{"formula": "Ba₃Lu₄O₉", "sg": "R3, rhombohedral", "xc": "HSE06", "total magnetic moment [μB per formula unit]": 0.00}
{"formula": "MnCoPtNi", "sg": "Pmmm, orthorhombic", "xc": "r²SCAN", "remark": "another spin order may be lower", "total magnetic moment [μB per formula unit]": 6.64}
{"formula": "Sr2CuFeO4", "sg": "Fmmm", "xc": "PBE", "total magnetic moment [μB per formula unit]": 0.00}
{"formula": "LuMn2Si2", "sg": "I4/mmm", "xc": "LDA+U", "remark": "other calculations of this phase find no net moment", "total magnetic moment [μB per formula unit]": 3.10}
{"formula": "lanthanum gadolinium oxide", "sg": "P3m1, trigonal", "xc": "LDA", "remark": "other calculations of this phase find no net moment", "total magnetic moment [μB per formula unit]": 7.0}
{"formula": "MoHfFeAl", "sg": "P4mm, tetragonal", "xc": "r²SCAN", "remark": "another spin order may be lower", "total magnetic moment [μB per formula unit]": 1.71}
{"formula": "Hf₂FeNi₉", "sg": "P4/mmm, tetragonal", "xc": "SOGGA", "total magnetic moment [μB per formula unit]": 4.89}
{"formula": "antimony telluroiodide", "sg": "C2/m, monoclinic", "xc": "r²SCAN+rVV10", "total magnetic moment [μB per formula unit]": 0.00}
{"formula": "VMoS₄", "sg": "P6̄m2, hexagonal", "xc": "r²SCAN+rVV10", "remark": "the magnetic order is undecided", "total magnetic moment [μB per formula unit]": 1.0}
{"formula": "Er₅Ge₃C", "sg": "P6₃/mcm, hexagonal", "xc": "r²SCAN", "remark": "4f moments left out", "total magnetic moment [μB per formula unit]": 0.00}
{"formula": "ScAl₂Se₃Br₂", "sg": "P3̄m1, trigonal", "xc": "r²SCAN+D4", "total magnetic moment [μB per formula unit]": 0.00}
{"formula": "post-spinel lithium manganate", "xc": "r²SCAN+U", "total magnetic moment [μB per formula unit]": 7.0}
{"formula": "cuprous iodide", "sg": "P2₁/m, monoclinic", "xc": "r²SCAN+rVV10", "total magnetic moment [μB per formula unit]": 0.00}
{"formula": "KY₂NbO₆", "sg": "Pnnm, orthorhombic", "xc": "r²SCAN", "total magnetic moment [μB per formula unit]": 0.00}
{"formula": "CsRbAuTl2In4", "sg": "I4mm", "xc": "r²SCAN+rVV10", "total magnetic moment [μB per formula unit]": 0.00}
{"formula": "CoNiSi₂", "sg": "Pmm2, orthorhombic", "xc": "SCAN", "total magnetic moment [μB per formula unit]": 0.48}
{"formula": "Ni₃SiO₅", "sg": "C2/m, monoclinic", "xc": "r²SCAN+U", "total magnetic moment [μB per formula unit]": 0.00}
{"formula": "Li₂Ir", "sg": "P6/mmm, hexagonal", "xc": "r²SCAN", "total magnetic moment [μB per formula unit]": 0.00}
{"formula": "potassium difluorophosphate", "sg": "I4₁, tetragonal", "xc": "r²SCAN+rVV10", "total magnetic moment [μB per formula unit]": 0.00}
{"formula": "Fe₃Pd", "sg": "P6̄m2, hexagonal", "xc": "PW91", "remark": "another spin order may be lower", "total magnetic moment [μB per formula unit]": 8.40}
{"formula": "Cr4InAlC2", "sg": "P-6m2", "xc": "r²SCAN", "total magnetic moment [μB per formula unit]": 0.49}
{"formula": "NaGaTe2", "sg": "I4/mcm", "xc": "r²SCAN+rVV10", "total magnetic moment [μB per formula unit]": 0.00}
{"formula": "HfV₄Se₁₀", "sg": "P3̄m1, trigonal", "xc": "HSE06", "remark": "another spin order may be lower", "total magnetic moment [μB per formula unit]": 4.03}
{"formula": "CdAl2Se4", "sg": "Fd-3m", "xc": "r²SCAN", "total magnetic moment [μB per formula unit]": 0.00}